DFT results

r2SCAN run on NpPt2Ge2 (I4/mmm) (remark: not the ground state; doubtful: it relaxed to a cell whose proportions differ from the given one's by over 8%) finished: magnetic moment per formula unit = 4.18 μB
r2SCAN run on eta-Ti3N2 (R-3m) finished: net moment per formula unit = 0.00 μB
r2SCAN run on Al₂Mn₃Zr (P4/mmm, tetragonal) (remark: another spin order may be lower) finished: magnetic moment = 9.38 μB/formula unit
mBEEF run on Co₂Ni (I4₁/amd, tetragonal) finished: total magnetic moment = 4.40 μB/formula unit